Simulation summary

At the PBE0 level, the (Zn_Al + Cu_i) complex in α-alumina (remark: Zn_Al–Cu_i can rearrange into a lower defect) shows a (0/1+) donor level above the valence band of 3.54 eV.
At the r2SCAN with HSE06 band edges level, Cl_O in Mg2CdO3 (P-3m1, trigonal) (crystallographic site 2d, x/a = 1/3, y/b = 2/3, z/c = 0.81) (remark: further charges may be stable) shows a (0/1+) donor level above the valence band of 3.62 eV and a (0/1+) donor level below the conduction band of 0.03 eV.
According to r2SCAN with HSE06 band edges, Se_Ga in defect chalcopyrite zinc gallium selenide (I-4, tetragonal) (Wyckoff 2b, (x, y, z) = (0, 0, 0.5)) (remark: further charges may be stable) has a (0/1+) donor level above the valence band of 0.89 eV, a (0/1+) donor level below the conduction band of 1.62 eV, a (1−/0) acceptor level above the valence band of 1.39 eV, a (1−/0) acceptor level below the conduction band of 1.13 eV, a (3−/1−) transition level above the valence band of 2.44 eV and a (3−/1−) transition level below the conduction band of 0.08 eV.
According to r2SCAN+rVV10 with HSE06 band edges, interstitial Sb in stibnite Sb2S3 (Pnma) has a (1+/3+) transition level above the valence band of 0.91 eV, a (1+/3+) transition level below the conduction band of 0.92 eV, a (1−/1+) transition level above the valence band of 1.30 eV and a (1−/1+) transition level below the conduction band of 0.52 eV.
According to HSE06 hybrid DFT, C_i in glassy N40O20Si40 (average over sites) (remark: this method failed its lab check in oxides; a learned potential made the glass) has a (2−/1−) double acceptor level above the valence band of 3.23 eV, a (2−/1−) double acceptor level below the conduction band of 1.46 eV, a (0/2+) transition level above the valence band of 1.19 eV, a (0/2+) transition level below the conduction band of 3.49 eV, a (2−/0) transition level above the valence band of 3.06 eV and a (2−/0) transition level below the conduction band of 1.63 eV.
At the r2SCAN with HSE06 band edges level, As_Se in cobalt phosphoselenide (Pbca, orthorhombic) shows a (1−/0) acceptor level above the valence band of 0.01 eV and a (1−/0) acceptor level below the conduction band of 1.45 eV.
At the r2SCAN+rVV10 with HSE06 band edges level, Te_i in HgCd2Te3 (Cmc21, orthorhombic) shows a (1+/2+) double donor level above the valence band of 0.19 eV, a (1+/2+) double donor level below the conduction band of 0.88 eV, a (0/1+) donor level above the valence band of 0.27 eV and a (0/1+) donor level below the conduction band of 0.79 eV.
According to r2SCAN with HSE06 band edges, S_Zn in MgZn3S4 (I-42m, tetragonal) (4d site at (0, 0.5, 0.25)) (remark: further charges may be stable) has a (1+/2+) double donor level above the valence band of 0.34 eV, a (1+/2+) double donor level below the conduction band of 3.28 eV, a (0/1+) donor level above the valence band of 0.78 eV, a (0/1+) donor level below the conduction band of 2.84 eV, a (1−/0) acceptor level above the valence band of 1.95 eV and a (1−/0) acceptor level below the conduction band of 1.67 eV.
According to HSE06 hybrid DFT, Va_S in KNbS2 (P63/mmc, hexagonal) has a (1−/0) acceptor level above the valence band of 0.98 eV and a (1−/0) acceptor level below the conduction band of 0.30 eV.
According to HSE06 hybrid DFT, Va_S in Zn2In2S5 (R3m, rhombohedral) (crystallographic site 3a located at 0, 0, 0.95) (remark: further charges may be stable; The perfect crystal gains by a distortion that a defect or a carrier set off in another calculation, so it is probably unstable at 0 K, and these numbers are for the undistorted form) has a (0/2+) transition level above the valence band of 0.36 eV and a (0/2+) transition level below the conduction band of 0.50 eV.
According to r2SCAN+rVV10 with HSE06 band edges, O_As in SrCaMgSbAs (Cmc21, orthorhombic) has a (0/1+) donor level above the valence band of 1.11 eV, a (0/1+) donor level below the conduction band of 0.45 eV, a (1−/0) acceptor level above the valence band of 1.32 eV and a (1−/0) acceptor level below the conduction band of 0.24 eV.
According to DD-RSH-CAM, F_S in LaSbS2Br2 (P21/c, monoclinic) (site multiplicity 4, Wyckoff letter e, coordinates 0.16 0.07 0.81) has a (0/1+) donor level above the valence band of 1.88 eV and a (0/1+) donor level below the conduction band of 1.61 eV.
According to HSE06 hybrid DFT, N on Ge's site in orthorhombic MgGeN2 (Pna21) has a (0/1+) donor level above the valence band of 1.91 eV, a (0/1+) donor level below the conduction band of 2.24 eV, a (1−/0) acceptor level above the valence band of 3.08 eV and a (1−/0) acceptor level below the conduction band of 1.06 eV.
According to r2SCAN with HSE06 band edges, Si_B in huntite-type holmium aluminum borate (site multiplicity 9, Wyckoff letter e, coordinates 0.44 0 0.5) (remark: further charges may be stable; 4f levels left out) has a (1−/1+) transition level above the valence band of 5.38 eV and a (1−/1+) transition level below the conduction band of 2.15 eV.
At the r2SCAN with HSE06 band edges level, As on S's site in BiRhS (P213) shows a (1−/0) acceptor level above the valence band of 0.01 eV and a (1−/0) acceptor level below the conduction band of 0.93 eV.
At the PBE0 level, Sr on Hf's site in HfO2 (Pca21) (remark: the host may rearrange around Sr_Hf(+2); the host may rearrange around Sr_Hf(+1)) shows a (1+/2+) double donor level above the valence band of 0.94 eV.
According to r2SCAN+rVV10 with HSE06 band edges, Va_O in Pb2Ti3O8 (C2/m, monoclinic) (8j site at (0.09, 0.23, 0.89)) (remark: further charges may be stable) has a (0/2+) transition level above the valence band of 2.32 eV and a (0/2+) transition level below the conduction band of 0.50 eV.
According to r2SCAN+rVV10 with HSE06 band edges, Nb_Th in K2ThSeS2 (C2/m, monoclinic) has a (1+/2+) double donor level above the valence band of 0.37 eV, a (1+/2+) double donor level below the conduction band of 3.29 eV, a (0/1+) donor level above the valence band of 1.94 eV, a (0/1+) donor level below the conduction band of 1.73 eV, a (1−/0) acceptor level above the valence band of 2.57 eV and a (1−/0) acceptor level below the conduction band of 1.09 eV.
At the r2SCAN with HSE06 band edges level, Al_Si in orthorhombic barium orthosilicate (Pnma, orthorhombic) (remark: further charges may be stable) shows a (1−/0) acceptor level above the valence band of 1.11 eV and a (1−/0) acceptor level below the conduction band of 5.31 eV.
According to HSE06 hybrid DFT, V on Ta's site in amorphous Ta2O5 (mean over sites) (remark: this method failed its lab check; a learned potential made the glass) has a (3−/2−) triple acceptor level above the valence band of 4.79 eV and a (3−/2−) triple acceptor level below the conduction band of 0.10 eV.
At the HSE06 hybrid DFT level, Pr on Ba's site in alpha-BaZn2As2 (Pnma) (remark: further charges may be stable; 4f levels left out) shows a (0/1+) donor level above the valence band of 0.78 eV and a (0/1+) donor level below the conduction band of 0.00 eV.
At the r2SCAN meta-GGA level, Te on P's site next to Te on P's site in zinc-blende GaP (F-43m) (remark: the host may rearrange around Te_P–Te_P(0)) shows a (0/2+) transition level above the valence band of 1.63 eV.
According to r2SCAN with HSE06 band edges, Er_Sr in orthorhombic distrontium silicide (Pnma, orthorhombic) (on the 4c site with fractional coordinates (0.15, 0.25, 0.58)) (remark: further charges may be stable; 4f levels left out) has a (0/1+) donor level above the valence band of 0.81 eV and a (0/1+) donor level below the conduction band of 0.01 eV.
At the HSE06 hybrid DFT level, H_i in Zn4V2O9 (P21, monoclinic) shows a (0/1+) donor level above the valence band of 2.63 eV and a (0/1+) donor level below the conduction band of 1.36 eV.
At the HSE06 hybrid DFT level, O vacancy in BaAl2Sb2O7 (R32) (site 18f at -0.0 0.59 0.07) (remark: further charges may be stable) shows a (0/2+) transition level above the valence band of 1.82 eV, a (0/2+) transition level below the conduction band of 2.62 eV, a (1−/0) acceptor level above the valence band of 4.33 eV and a (1−/0) acceptor level below the conduction band of 0.11 eV.
At the HSE06 hybrid DFT level, Te_Sb in half-Heusler TbPtSb (remark: further charges may be stable; 4f levels left out) shows a (0/1+) donor level above the valence band of 0.81 eV and a (0/1+) donor level below the conduction band of 0.00 eV.
At the HSE06 hybrid DFT level, Sc_i in ScSbTe3 (Pnma, orthorhombic) shows a (2+/3+) triple donor level above the valence band of 0.67 eV, a (2+/3+) triple donor level below the conduction band of 0.48 eV, a (0/2+) transition level above the valence band of 0.80 eV and a (0/2+) transition level below the conduction band of 0.35 eV.
According to r2SCAN with HSE06 band edges, S_P in pyrite-type platinum diphosphide (remark: further charges may be stable) has a (0/1+) donor level above the valence band of 1.51 eV and a (0/1+) donor level below the conduction band of 0.17 eV.
At the HSE06 hybrid DFT level, Au on Sr's site in SrAu2S2 (I41/amd) shows a (1−/1+) transition level above the valence band of 0.65 eV and a (1−/1+) transition level below the conduction band of 1.77 eV.
According to r2SCAN with HSE06 band edges, Va_Ge in zincblende GeSi has a (2−/1−) double acceptor level above the valence band of 0.59 eV and a (2−/1−) double acceptor level below the conduction band of 0.51 eV.
According to HSE06 hybrid DFT, Y on Sr's site in Sr2YSbO6 (P21/c) has a (1−/1+) transition level above the valence band of 4.67 eV and a (1−/1+) transition level below the conduction band of 1.10 eV.
According to HSE06 hybrid DFT, N_Se in Ba2BiInSe5 (Cmc21, orthorhombic) (crystallographic site 4a located at 0, 0.04, 0.63) (remark: further charges may be stable) has a (1−/0) acceptor level above the valence band of 0.38 eV and a (1−/0) acceptor level below the conduction band of 1.40 eV.